DFT results

With DFT-r2SCAN, we obtain for CuZn2Ga (#63) an electronic DOS at the Fermi energy of 0.28 per eV per atom.
Calculations on SrYBi (#139) with r2SCAN+rVV10 yield an electronic DOS at the Fermi energy of 0.54 per eV per atom.
With DFT-r2SCAN, we obtain for Ti9In2Ga (P4/mmm) an electronic DOS at the Fermi energy of 0.62 per eV per atom.
With DFT-r2SCAN, we obtain for Ta5GaB2 (#140) an electronic DOS at the Fermi energy of 0.41 per eV per atom.
Calculations on La6AuIn3 (#58) with DFT-r2SCAN yield an electronic DOS at the Fermi energy of 0.63 per eV per atom.
Calculations on HfIr4Zn2Ga (P4/mmm) with DFT-r2SCAN yield an electronic DOS at the Fermi energy of 0.17 per eV per atom.
With DFT-r2SCAN, we obtain for HfPtCu4 (#216) an electronic DOS at the Fermi energy of 0.31 per eV per atom.
Calculations on TmPt2B (#180) with DFT-r2SCAN yield an electronic DOS at the Fermi energy of 0.19 per eV per atom.